DFT results

1. CoPtNi2Si4 in Pmm2: PET-OMat-S (machine-learned potential) volume 12.4 Å³/atom
2. Cr4MgGa in P4/nmm: DFT (r2SCAN) (remark: not the ground state; doubtful: the cells may be in different spin or electronic states, so their differences needn't come from the stated change) volume 13.9 Å³/atom
3. ScNiGa5 in P4/mmm: SevenNet-0 (machine-learned potential) volume 16.6 Å³/atom
4. B20 PtAl in P213, +3.6% uniaxial strain along [111]: MACE-MPA-0 (machine-learned potential) volume 14.9 Å³/atom
5. TlPdCl6 in C2/m: r²SCAN+rVV10 volume 24.4 Å³/atom
6. UAu2Si2 in I4/mmm: MACE-MPA-0 (machine-learned potential) volume 18.6 Å³/atom
7. C13H15NO in P-1: r²SCAN+rVV10 volume 8.2 Å³/atom
8. Bi2Si3O9 in P6_3/m: rev-vdW-DF2 volume 13.9 Å³/atom
9. MgFe2Rh4Al in P4/mmm: DFT (r2SCAN) volume 13.6 Å³/atom
10. Ca2Zn3Sn6 in Cmcm: DFT (r2SCAN) volume 24.6 Å³/atom
11. PbSnSSe in P2/m, -1% uniaxial strain along [100]: GAM volume 29.6 Å³/atom
12. Al1.875Co0.125O3 in R-3c, random alloy: DFT (r2SCAN) volume 8.5 Å³/atom
13. K2HgGeSe4 in I-42m: r²SCAN+rVV10 volume 27.1 Å³/atom
14. LuMnSi2 in C2/m, no spin: DFT (r2SCAN) volume 15.9 Å³/atom
15. MgIn3AsSe4 in R3m: r²SCAN+rVV10 volume 30.2 Å³/atom
16. Hg4Zn6SeSTe8 in Cm: Stillinger-Weber (force field) volume 29.0 Å³/atom
17. P2Se3 in P-3m1: DFT (LDA) volume 19.9 Å³/atom
18. PbSn3Br8 in R-3m: r²SCAN+rVV10 volume 34.2 Å³/atom
19. YTa3O9 in P1: DFT (r2SCAN) volume 13.6 Å³/atom
20. Sr3Rh7Cu2 in R-3m, under 2.5 GPa pressure: HSE12s volume 17.3 Å³/atom
21. TaSe5 in Cmcm: rVV10 volume 25.7 Å³/atom
22. monoclinic Cr3Te4: DFT (r2SCAN) volume 25.1 Å³/atom
23. HfRhCu in Cmcm: DFT (r2SCAN) volume 15.8 Å³/atom
24. Ga3AlP4 in R3m, ε_[0001] = -2.4%, uniaxial: GFN1-xTB (tight binding) volume 21.9 Å³/atom